crystal, space group, case, functional, result, experiment
CsTaSe3, Cmc21, -, r2SCAN+rVV10, mass density 6.05 g/cc; E_hull (compound itself excluded from the hull) -38 meV/atom; atomisation energy per atom 4.62 eV atom⁻¹, -
Ni3InC, No. 221, -, PBEsol, mass density 9.01 g/cc; DOS at E_F 0.44 per eV per atom, -
Ba2NiPtN2, No. 136, -, r2SCAN, mass density 7.81 g/cc; atomisation energy per atom 4.66 eV atom⁻¹; DOS at E_F 0.354 per eV per atom, -
Zr4CSb2, No. 139, -, r2SCAN, mass density 6.99 g/cc; atomisation energy per atom 5.78 eV atom⁻¹; DOS at E_F 0.65 per eV per atom, -
Mg(ClO2)2, No. 15, -, r2SCAN+rVV10, mass density 2.69 g/cc; E_hull (compound itself excluded from the hull) 239 meV/atom; atomisation energy per atom 3.02 eV atom⁻¹, -
NaPd3N, No. 221, -, r2SCAN, mass density 8.22 g/cc; E_hull (compound itself excluded from the hull) 141 meV/atom; atomisation energy per atom 3.60 eV atom⁻¹; DOS at E_F 0.65 per eV per atom, -
beta-K2SO4, -, -, r2SCAN, mass density 2.69 g/cc; E_hull (compound itself excluded from the hull) -201 meV/atom; atomisation energy per atom 4.34 eV atom⁻¹, density 2.66 g/cm³ (arcanite)
Ba2CaLaSb3, No. 158, -, r2SCAN+rVV10, mass density 5.34 g/cc; atomisation energy per atom 4.10 eV atom⁻¹, -
Co2AuBe2, No. 139, -, r2SCAN, mass density 10.18 g/cc; atomisation energy per atom 4.19 eV atom⁻¹; DOS at E_F 0.608 per eV per atom, -
CuTa2Se4, Pm, -, PBE, mass density 8.32 g/cc; E_hull (compound itself excluded from the hull) 23 meV/atom; atomisation energy per atom 5.00 eV atom⁻¹; DOS at E_F 0.36 per eV per atom, -
CsMnFeAs2, No. 66, -, r2SCAN, mass density 5.11 g/cc; atomisation energy per atom 3.41 eV atom⁻¹, -
Ba2CoMnO6, No. 12, -, r2SCAN+U, mass density 6.27 g/cc; E_hull (compound itself excluded from the hull) 41 meV/atom, -
K2CoH7, P3m1, no spin, r2SCAN, mass density 2.03 g/cc; atomisation energy per atom 2.47 eV atom⁻¹, -
FeB, No. 63, -, PBE, mass density 6.94 g/cc; E_hull (compound itself excluded from the hull) 6 meV/atom; atomisation energy per atom 5.96 eV atom⁻¹; DOS at E_F 0.78 per eV per atom, "FeB (orthorhombic, Pnma): density 6.73 g/cm³ (theoretical density)"
Tl2Cu2SnSe4, No. 132, -, r2SCAN+rVV10, mass density 7.25 g/cc; atomisation energy per atom 3.32 eV atom⁻¹; DOS at E_F 0.027 per eV per atom, -
Hf2AlH, No. 140, -, r2SCAN, mass density 10.30 g/cc; E_hull (compound itself excluded from the hull) -35 meV/atom; atomisation energy per atom 5.17 eV atom⁻¹; DOS at E_F 0.36 per eV per atom, -